Simulation summary

## Ti3BeB5 [P-62m]
DFT-PBEsol results
resistivity at 300 K of a square wire 8 nm wide: 20.0 μΩ cm